V₄MnNi₁₀ (Immm) (double counting: fixed, bands: r2scan, kelvin: 600) was studied in r2SCAN+DMFT at 600 K with a fixed double counting, paramagnetic, where its DMFT bandgap Eg in the PM phase equals 0.0 eV, its long-lived local magnetic moment (DMFT) equals 1.74 μB and its equal-time local moment from DMFT equals 2.61 μB.
Within r2SCAN, Ta₂NbGa₂ (P4/mbm) is found to have a min. optical phonon freq. at Γ (imag. as negative) of 76.80 1/cm.